r2SCAN+U predicts that double perovskite La2MnTiO6 has a lattice vibrational entropy at 50 K of 16 J/(mol K), a lattice vibrational entropy at 100 K of 59 J/(mol K), a lattice vibrational entropy at 200 K of 149 J/(mol K), a lattice vibrational entropy at 298 K of 224 J/(mol K), a lattice vibrational entropy at 600 K of 380 J/(mol K) and a lattice vibrational entropy at 1000 K of 503 J/(mol K).
r2SCAN+rVV10 gives CoCrSe2 in Pmm2, #25 a lattice vibrational entropy at 50 K of 15.6 J/(mol K), a lattice vibrational entropy at 100 K of 46.0 J/(mol K), a lattice vibrational entropy at 200 K of 97.6 J/(mol K), a lattice vibrational entropy at 298 K of 133.2 J/(mol K), a lattice vibrational entropy at 600 K of 200.4 J/(mol K) and a lattice vibrational entropy at 1000 K of 250.8 J/(mol K).
DFT-r2SCAN predicts that La3NiInS7 in P6_3, #173 has a lattice vibrational entropy at 50 K of 47 J/(mol K), a lattice vibrational entropy at 100 K of 138 J/(mol K), a lattice vibrational entropy at 200 K of 292 J/(mol K), a lattice vibrational entropy at 298 K of 398 J/(mol K), a lattice vibrational entropy at 600 K of 600 J/(mol K) and a lattice vibrational entropy at 1000 K of 751 J/(mol K).
DFT-r2SCAN gives NaBS2O8 in P2/c a lattice vibrational entropy at 50 K of 19 J/(mol K), a lattice vibrational entropy at 100 K of 56 J/(mol K), a lattice vibrational entropy at 200 K of 130 J/(mol K), a lattice vibrational entropy at 298 K of 192 J/(mol K), a lattice vibrational entropy at 600 K of 342 J/(mol K) and a lattice vibrational entropy at 1000 K of 478 J/(mol K).
In the lab, GaPO4 (P3121) shows a standard entropy of 105 J/(mol K) (298 K). DFT-r2SCAN gives GaPO4 in C2221 a lattice vibrational entropy at 50 K of 10.8 J/(mol K), a lattice vibrational entropy at 100 K of 31.2 J/(mol K), a lattice vibrational entropy at 200 K of 70.2 J/(mol K), a lattice vibrational entropy at 298 K of 104.4 J/(mol K), a lattice vibrational entropy at 600 K of 183.0 J/(mol K) and a lattice vibrational entropy at 1000 K of 252.0 J/(mol K).
DFT-r2SCAN predicts that HfGa2 in I4_1/amd, #141 has a lattice vibrational entropy at 50 K of 11.1 J/(mol K), a lattice vibrational entropy at 100 K of 38.1 J/(mol K), a lattice vibrational entropy at 200 K of 80.4 J/(mol K), a lattice vibrational entropy at 298 K of 108.6 J/(mol K), a lattice vibrational entropy at 600 K of 159.6 J/(mol K) and a lattice vibrational entropy at 1000 K of 197.4 J/(mol K).
DFT-r2SCAN gives LuTa7O19 in P-6c2, #188 a lattice vibrational entropy at 50 K of 46 J/(mol K), a lattice vibrational entropy at 100 K of 146 J/(mol K), a lattice vibrational entropy at 200 K of 359 J/(mol K), a lattice vibrational entropy at 298 K of 540 J/(mol K), a lattice vibrational entropy at 600 K of 937 J/(mol K) and a lattice vibrational entropy at 1000 K of 1264 J/(mol K).
r2SCAN+U gives Ni(VO)2(PO4)2 in P2_1/c, #14 a lattice vibrational entropy at 50 K of 9 J/(mol K), a lattice vibrational entropy at 100 K of 45 J/(mol K), a lattice vibrational entropy at 200 K of 138 J/(mol K), a lattice vibrational entropy at 298 K of 225 J/(mol K), a lattice vibrational entropy at 600 K of 428 J/(mol K) and a lattice vibrational entropy at 1000 K of 602 J/(mol K).